Computed values

* C3HClO3 (space group P21/c): r2SCAN+D3(BJ) unit cell volume 420.5 Å³, number of atoms in the cell 32, volume per atom 13.14 Å³
* LaAuCdAs2 (space group P3m1): LDA unit cell volume 113.7 Å³, number of atoms in the cell 5, volume per atom 22.73 Å³
* Cu2Pt5Mn (space group I4/mmm): r²SCAN unit cell volume 227.7 Å³, number of atoms in the cell 16
* RuGa2O6 (space group P321): r²SCAN unit cell volume 741.6 Å³, number of formula units Z 8
* Ba2InPO6 (space group Fm-3m): LAK unit cell volume 507.5 Å³, number of atoms in the cell 40
* GeSc2Se2Te2 (space group R-3m): GGA-PBEsol unit cell volume (hexagonal axes) 580.2 Å³, number of atoms in the cell 21
* Mo2W2SSe7 (space group P3m1): PBE+D3(BJ) unit cell volume 233.0 Å³, number of formula units Z 1, volume per atom 19.42 Å³
* Na2Ta4O11 (space group R-3c): r²SCAN unit cell volume (hexagonal axes, Z = 6) 1226 Å³
* ordered AlP0.5As0.5 (space group P-4m2): PBE+D3 unit cell volume 174.7 Å³, number of atoms in the cell 8
* Ga4Cd5Au (space group R-3m): r²SCAN unit cell volume (hexagonal axes, Z = 3) 598.9 Å³
* RuRbCsCl4Br2 (space group I-4m2): GGA-PBEsol unit cell volume (18 atoms) 521.2 Å³
* orthorhombic NiGe (space group Pnma): GGA-PBEsol unit cell volume (8 atoms) 105.5 Å³, volume per atom 13.18 Å³
* Co2IrTa (space group P4/mmm): optB88-vdW unit cell volume 52.55 Å³, number of formula units Z 1, volume per atom 13.14 Å³
* VZrBaSrO6 (space group F-43m): GGA-PBEsol unit cell volume 514.9 Å³, number of formula units Z 4
* KH2ClF6 (space group P-1): HSE06 unit cell volume (Z = 1) 154.8 Å³
* LiNa5TePo2 (space group Imm2): r²SCAN unit cell volume 581.4 Å³, number of atoms in the cell 18
* Na2ZnSn5 (space group I-42d): r²SCAN unit cell volume (32 atoms) 908.5 Å³
* Pb6Se5Te (space group P-3m1): r²SCAN unit cell volume (Z = 1) 364.2 Å³
* LiLa5Si4ON10 (space group P1): r²SCAN unit cell volume 287.7 Å³, number of atoms in the cell 21
* Ga2NiSr (space group Cmcm): r²SCAN unit cell volume 321.1 Å³, number of atoms in the cell 16
* SnCeMg (space group I4/mmm): HSE06 (remark: doubtful) unit cell volume 337.1 Å³, number of atoms in the cell 12
* AlLaBaO4 (space group I4mm): GGA-PBEsol unit cell volume (14 atoms) 186.5 Å³
* Fe6HfP4 (space group P-6m2): r²SCAN unit cell volume 129.8 Å³, number of atoms in the cell 11
* Bi7O5F11 (space group C2): r²SCAN unit cell volume (Z = 2) 684.9 Å³